## beryllium silicon nitride (space group P4̄m2)
PBE results
conventional cell volume: 33.72 Å³
number of formula units Z: 1

## C₄H₆Se₂ (space group P2₁/c)
r²SCAN+D3(BJ) results
conventional cell volume (Z = 4): 611.6 Å³

## cuprite (cuprous oxide)
LDA results
conventional cell volume (6 atoms): 73.15 Å³

## TiGeSb (space group P4/nmm)
rev-vdW-DF2 results
conventional cell volume (6 atoms): 116.9 Å³

## Cu₂HgSiTe₃S (space group Cm)
vdW-DF2 results
conventional cell volume (16 atoms): 468.9 Å³

## BeHF (space group Aem2)
r²SCAN+rVV10 results
conventional cell volume: 358.2 Å³
number of formula units Z: 12

## B1 gallium antimonide
SevenNet-0 (machine-learned potential) results
conventional cell volume (Z = 4): 194.6 Å³

## rock-salt yttrium nitride
r2SCAN results
conventional cell volume (Z = 4): 117.4 Å³

## Al₂MgO₄ spinel (space group Fd3̄m)
PBE+D3 results
conventional cell volume: 544.3 Å³
number of formula units Z: 8
volume per atom: 9.720 Å³

## intermetallic Sc₃NiAl₃Sn₂ (space group P6̄2m)
r2SCAN results
conventional cell volume: 171.3 Å³
number of atoms in the cell: 9

## MgCdIn4O8 (space group F-43m)
PBEsol results
conventional cell volume: 750.8 Å³
number of formula units Z: 4

## intermetallic Co₂Al₃ (space group P3̄m1)
MEAM (force field) results
conventional cell volume (Z = 1): 68.17 Å³

## HfZrNb₃MoN₆ (space group Amm2)
r2SCAN results
conventional cell volume: 261.8 Å³
number of atoms in the cell: 24

## Ti4PtS5Se5 (space group P3m1)
rVV10 results
conventional cell volume (Z = 1): 317.1 Å³

## La₂TeI₂ (space group R3̄m)
rev-vdW-DF2 results
conventional cell volume (hexagonal axes, Z = 3): 573.3 Å³

## anatase titanium dioxide (space group I4₁/amd)
r²SCAN+U results
conventional cell volume: 137.6 Å³
number of formula units Z: 4

## LiMgScNb₆O₁₁ (space group P3m1)
r2SCAN results
conventional cell volume (Z = 1): 240.2 Å³
volume per atom: 12.01 Å³

## In2SbAsS6Se2 (space group P1)
r2SCAN results
conventional cell volume: 342.6 Å³
number of atoms in the cell: 12

## zirconium triselenide (space group P2₁/m)
GFN1-xTB (tight binding) results
conventional cell volume: 175.8 Å³
number of formula units Z: 2
volume per atom: 21.97 Å³

## Bi₃SeBr₇ (space group P3m1)
r²SCAN+rVV10 results
conventional cell volume (Z = 1): 372.8 Å³

## As2P5Br3 (space group Cm)
PBE+D3(BJ) results
conventional cell volume: 443.5 Å³
number of atoms in the cell: 20
volume per atom: 22.18 Å³

## intermetallic Ba₂RhAu (space group R3m)
PBEsol results
conventional cell volume (hexagonal axes, Z = 3): 441.5 Å³

## Ga₇Al₂₄WN₃₂ (gallium aluminum tungsten nitride) (space group P1)
r2SCAN results
conventional cell volume (64 atoms): 687.4 Å³

## cobalt aluminide (space group R3̄m)
r2SCAN results
conventional cell volume (hexagonal axes): 67.36 Å³
number of atoms in the cell: 6